First-principles data

r2SCAN+SOC run on Sc2O2S (P-3m1), holes finished: maximum S²σ/τ at 300 K = 15 ×10¹⁰ W/(m K² s), maximum S²σ/τ at 600 K = 34 ×10¹⁰ W/(m K² s), maximum S²σ/τ at 900 K = 50 ×10¹⁰ W/(m K² s)